AuSbTe [C2/c]
functional: DFT-r2SCAN
net magnetic moment: 0.00 μB per atom